First-principles data

formula & space group & case & functional & remark & result & experiment \\
\hline
Mg$_{6}$HfO$_{8}$ & Fm-3m, #225 & - & TASK & doubtful & harmonic mean of the directional hole effective masses 2.025 mₑ & - \\
Bi$_{2}$Te$_{3}$ & P-3m1, #164 & biaxially strained by -2% in the (0001) plane & PBEsol+D3(BJ) & - & harmonic mean of the directional hole effective masses 0.465 mₑ & unstrained Bi2Te3 (R-3m): hole mass = 0.21 m_e (300 K) \\
InGa$_{2}$AsPSb & Pmn2$_{1}$, #31 & 2/2 SL & r²SCAN & doubtful: the gap is so narrow that the bands may be inverted & harmonic mean of the directional hole effective masses 0.119 mₑ & - \\
Al$_{3}$BP$_{3}$As & Pmm2, #25 & - & r²SCAN & doubtful & harmonic mean of the directional hole effective masses 0.325 mₑ & - \\
Ba2SiS4 & Ama2 & - & r²SCAN & - & harmonic mean of the directional hole effective masses 1.305 mₑ & - \\
PtTeClF & P-1, #2 & - & rev-vdW-DF2 & doubtful & harmonic mean of the directional hole effective masses 1.387 mₑ & - \\
KBaBi & F-43m & - & HSE & doubtful & harmonic mean of the directional hole effective masses 1.036 mₑ & - \\
InGaAl4P2Sb4 & Cm, #8 & - & r2SCAN+D3(BJ)-ATM+SOC & - & harmonic mean of the directional hole effective masses 0.186 mₑ; mixing energy relative to GaAl$_{2}$PSb$_{2}$ and InAl$_{2}$PSb$_{2}$ in the Imm2 structure 1.048 meV per atom & - \\
K6 O1 S1 Se1 & P3m1 & 1 + 1 superlattice & GGA-PBEsol & - & harmonic mean of the directional hole effective masses 1.373 mₑ; polycrystalline shear modulus in the Voigt-Reuss-Hill approximation 12.86 GPa; VRH Young's modulus 32.14 GPa; highest Γ-point phonon frequency of the simulation cell 311.1 1/cm; 50th-percentile optical transition energy 5.543 eV; Hill-averaged Poisson ratio 0.249 & - \\
Ga7P6As & R3m & - & r²SCAN & - & harmonic mean of the directional hole effective masses 0.258 mₑ & - \\
PSF$_{3}$ & Pmn2$_{1}$, #31 & at p = 4 GPa & r2SCAN+D3(BJ) & - & harmonic mean of the directional hole effective masses 1.495 mₑ & - \\
C8H2F4Se4 & C2/m & at 4.5 GPa & rVV10 & doubtful & harmonic mean of the directional hole effective masses 2.582 mₑ & - \\
BrI & Cmcm, #63 & biaxially strained by -1% in the (001) plane & r2SCAN+D3(BJ) & doubtful & harmonic mean of the directional hole effective masses 1.347 mₑ & - \\
Hf$_{2}$TiS$_{3}$Se$_{3}$ & P3m1, #156 & - & r2SCAN+D3(BJ) & - & harmonic mean of the directional hole effective masses 0.213 mₑ & - \\
Cs6RbKHg4P4 & Cm & - & LDA & doubtful & harmonic mean of the directional hole effective masses 2.473 mₑ & - \\
NaInTe2 & P-4m2 & - & mTASK & doubtful & harmonic mean of the directional hole effective masses 1.211 mₑ & - \\